Simulation summary

At the PET-MAD-S 1.6 (machine-learned potential) level, trigonal Al3As2Sb in P3m1 shows a unit cell volume (Z = 2) of 300.6 Å³.
According to r²SCAN+rVV10, orthorhombic AuTlSe in Cmcm has a unit cell volume (Z = 4) of 336.8 Å³.
According to PET-OMAD-S (machine-learned potential), orthorhombic Na2Sb2S3Se in Imm2 has a unit cell volume (16 atoms) of 357.9 Å³.
At the DFT-LDA level, monoclinic GaInAs2 in Cm shows a unit cell volume of 397.5 Å³, a number of formula units Z of 4 and a volume per atom of 24.84 Å³.
According to SevenNet-l3i5 (machine-learned potential), wurtzite aluminum monophosphide has a volume of the conventional unit cell (4 atoms) of 83.44 Å³ and a volume per atom of 20.86 Å³.
At the HSE level, triclinic CdCa7Ge16O40 in P1 shows a cell volume (64 atoms) of 730.2 Å³ and a volume per atom of 11.41 Å³.
At the vdW-DF-cx level, tetragonal gadolinium orthovanadate in I41/amd shows a unit cell volume of 327.8 Å³ and a number of atoms in the cell of 24.
According to PBE+D3(BJ), trigonal Mo2SSe3 in P3m1 has a unit cell volume of 228.9 Å³ and a number of atoms in the cell of 12.
At the r²SCAN level, monoclinic PtNb2 in C2/m shows a unit cell volume (Z = 2) of 101.4 Å³.
At the rVV10 level, trigonal cobaltous bromide in P-3m1 shows a unit cell volume (3 atoms) of 73.94 Å³ and a volume per atom of 24.65 Å³.
At the LAK level, bcc elemental tantalum shows a conventional cell volume (2 atoms) of 37.98 Å³.
According to r²SCAN, tetragonal HfSc2BaO6 in P4/mmm has a cell volume of 128.8 Å³ and a number of formula units Z of 1.
At the GGA-PBEsol level, ScYAlN3 in P3m1 shows a unit cell volume of 67.48 Å³, a number of atoms in the cell of 6 and a volume per atom of 11.25 Å³.
According to r²SCAN, ScZrF6 in Fm-3m has a volume of the conventional unit cell (32 atoms) of 561.0 Å³ and a volume per atom of 17.53 Å³.
At the r²SCAN level, cubic GaCrRu2 in Fm-3m shows a unit-cell volume of 211.8 Å³, a number of atoms in the cell of 16 and a volume per atom of 13.24 Å³.
At the r²SCAN+U level, CeNi(BO3)2 in R-3 shows a cell volume (hexagonal axes) of 318.6 Å³ and a number of formula units Z of 3.
At the GGA-PBEsol level, orthorhombic Ga4NiPdLa2 in Amm2 shows a volume of the unit cell (Z = 2) of 319.1 Å³.
At the revPBE level, tetragonal Na3AsSe4 in P-421c shows a volume of the conventional unit cell of 439.8 Å³ and a number of formula units Z of 2.
At the r²SCAN level, LiCu2VS3Se in Cm shows a volume of the conventional unit cell of 350.6 Å³ and a number of formula units Z of 2.
According to GGA-PBE, CuAu-ordered GaInP2 in P-4m2 has a cell volume of 94.16 Å³, a number of atoms in the cell of 4 and a volume per atom of 23.54 Å³.
According to r²SCAN+rVV10, monoclinic K2ReBr6 in P21/c has a unit cell volume (Z = 2) of 547.4 Å³.
At the r²SCAN level, monoclinic Al2GaInSb3As in Cm shows a cell volume V (16 atoms) of 462.9 Å³.
According to r²SCAN+rVV10, NbO2(ClO2) in Pc has a cell volume V of 175.3 Å³ and a number of atoms in the cell of 12.
At the GFN1-xTB (tight binding) level, rhombohedral tungsten(IV) sulfide (remark: doubtful: it relaxed to a cell whose proportions differ from the given one's by over 8%) shows a unit cell volume (hexagonal axes, Z = 3) of 152.6 Å³.
According to r²SCAN, orthorhombic Pd3RhSi2 in Pmc21 has a volume of the conventional unit cell (12 atoms) of 167.6 Å³.
At the GGA-PBE level, orthorhombic Bi3Rb2 in Fmmm shows a conventional cell volume of 1786 Å³ and a number of formula units Z of 8.
At the DFT-LDA level, rhombohedral indium(II) selenide in R-3m shows a volume of the unit cell (hexagonal axes, 12 atoms) of 341.5 Å³.
At the r²SCAN level, rhombohedral MgB2SiO6 in R-3 shows a unit cell volume (hexagonal axes, 30 atoms) of 245.7 Å³.
At the LAK level, trigonal AlGa4InN6 in P3m1 shows a unit cell volume of 147.2 Å³ and a number of atoms in the cell of 12.
At the DFT-LDA level, cubic Ba25Ra7O32 in Pm-3m shows a unit cell volume (64 atoms) of 1314 Å³.
At the r²SCAN+U level, trigonal MnZnO2 in P3m1 shows a unit cell volume (4 atoms) of 50.24 Å³.
According to PET-OMat-S (machine-learned potential), Ta5Si in Cmmm has a unit cell volume (Z = 2) of 209.1 Å³ and a volume per atom of 17.43 Å³.